Simulation summary

r2SCAN gives orthorhombic Ta5Ru6Pd in Immm, #71 a real part of the dielectric function at 633 nm of 20 and an ε″(633 nm) of 31.